Simulation summary

r2SCAN+rVV10 gives K2Pd2USe4 [C2/m] a ΔE$_{hull}$ of 38 meV atom⁻¹, an E$_{coh}$ per atom of 4.19 eV atom⁻¹, a total density of states (TDOS) at E$_F$ of 0.32 per eV per atom, a Sommerfeld parameter γ from the bare DOS at E$_F$ of 6.75 mJ/(mol K²), a calculated density of 6.30 g cm⁻³ and an E$_{form}$ (SOC) of -1.131 eV atom⁻¹. r2SCAN+rVV10 predicts that Sr2BiSnSe5 [Cmc21] has a ΔE$_{hull}$ of 60 meV atom⁻¹, an E$_{coh}$ per atom of 3.85 eV atom⁻¹, a total density of states (TDOS) at E$_F$ of 0.16 per eV per atom, a Sommerfeld parameter γ from the bare DOS at E$_F$ of 3.33 mJ/(mol K²), a calculated density of 5.77 g cm⁻³ and an E$_{form}$ (SOC) of -1.226 eV atom⁻¹. DFT (r2SCAN) predicts that NpCu2Ge2 [I4/mmm] has a ΔE$_{hull}$ of 0.0 meV atom⁻¹, an E$_{coh}$ per atom of 4.43 eV atom⁻¹, a total density of states (TDOS) at E$_F$ of 0.26 per eV per atom, a Sommerfeld parameter γ from the bare DOS at E$_F$ of 3.05 mJ/(mol K²), a calculated density of 9.85 g cm⁻³ and an E$_{form}$ (SOC) of -0.426 eV atom⁻¹. DFT (r2SCAN) predicts that Au$_3$Ge$_4$La$_2$Sn [No. 115] has a ΔE$_{hull}$ of 100 meV atom⁻¹, an E$_{coh}$ per atom of 4.21 eV atom⁻¹, a total density of states (TDOS) at E$_F$ of 0.38 per eV per atom, a Sommerfeld parameter γ from the bare DOS at E$_F$ of 8.9 mJ/(mol K²), a calculated density of 9.59 g cm⁻³ and an E$_{form}$ (SOC) of -0.540 eV atom⁻¹. r2SCAN+rVV10 predicts that AgBaPdSb$_2$ [No. 129] has a ΔE$_{hull}$ of 82 meV atom⁻¹, an E$_{coh}$ per atom of 3.77 eV atom⁻¹, a total density of states (TDOS) at E$_F$ of 0.41 per eV per atom, a Sommerfeld parameter γ from the bare DOS at E$_F$ of 4.80 mJ/(mol K²), a calculated density of 7.73 g cm⁻³ and an E$_{form}$ (SOC) of -0.680 eV atom⁻¹. r2SCAN+rVV10 predicts that MnNa$_3$Pu$_2$Te$_6$ [No. 12] has a ΔE$_{hull}$ of 30 meV atom⁻¹, an E$_{coh}$ per atom of 3.57 eV atom⁻¹, a total density of states (TDOS) at E$_F$ of 0.49 per eV per atom, a Sommerfeld parameter γ from the bare DOS at E$_F$ of 13.9 mJ/(mol K²), a calculated density of 6.24 g cm⁻³ and an E$_{form}$ (SOC) of -1.119 eV atom⁻¹. DFT (r2SCAN) predicts that MgNbRh$_2$ [No. 139] has a ΔE$_{hull}$ of 13 meV atom⁻¹, an E$_{coh}$ per atom of 5.31 eV atom⁻¹, a total density of states (TDOS) at E$_F$ of 0.36 per eV per atom, a Sommerfeld parameter γ from the bare DOS at E$_F$ of 3.40 mJ/(mol K²) and a calculated density of 8.77 g cm⁻³. DFT (r2SCAN) predicts that Ga$_4$NiRh$_2$Sr [No. 166] has a ΔE$_{hull}$ of 72 meV atom⁻¹, an E$_{coh}$ per atom of 4.17 eV atom⁻¹, a total density of states (TDOS) at E$_F$ of 0.44 per eV per atom, a Sommerfeld parameter γ from the bare DOS at E$_F$ of 8.24 mJ/(mol K²) and a calculated density of 7.51 g cm⁻³. DFT (r2SCAN) gives S$_2$SbSc$_4$ [No. 63] a ΔE$_{hull}$ of 16 meV atom⁻¹, an E$_{coh}$ per atom of 5.09 eV atom⁻¹, a total density of states (TDOS) at E$_F$ of 0.37 per eV per atom, a Sommerfeld parameter γ from the bare DOS at E$_F$ of 6.16 mJ/(mol K²), a calculated density of 4.25 g cm⁻³ and an E$_{form}$ (SOC) of -1.583 eV atom⁻¹. DFT (r2SCAN) gives Au$_3$PdSn$_4$Sr$_2$ [No. 115] a ΔE$_{hull}$ of 15 meV atom⁻¹, an E$_{coh}$ per atom of 3.72 eV atom⁻¹, a total density of states (TDOS) at E$_F$ of 0.43 per eV per atom, a Sommerfeld parameter γ from the bare DOS at E$_F$ of 10.3 mJ/(mol K²), a calculated density of 9.06 g cm⁻³ and an E$_{form}$ (SOC) of -0.632 eV atom⁻¹. DFT (r2SCAN) gives La2NiNpS5 [Cmc21] a ΔE$_{hull}$ of 65 meV atom⁻¹, an E$_{coh}$ per atom of 5.53 eV atom⁻¹, a total density of states (TDOS) at E$_F$ of 0.39 per eV per atom, a Sommerfeld parameter γ from the bare DOS at E$_F$ of 8.37 mJ/(mol K²), a calculated density of 6.05 g cm⁻³ and an E$_{form}$ (SOC) of -1.997 eV atom⁻¹. DFT (r2SCAN) predicts that BBa$_2$PPd$_6$ [No. 166] has a ΔE$_{hull}$ of 70 meV atom⁻¹, an E$_{coh}$ per atom of 4.45 eV atom⁻¹, a total density of states (TDOS) at E$_F$ of 0.40 per eV per atom, a Sommerfeld parameter γ from the bare DOS at E$_F$ of 9.3 mJ/(mol K²) and a calculated density of 8.36 g cm⁻³.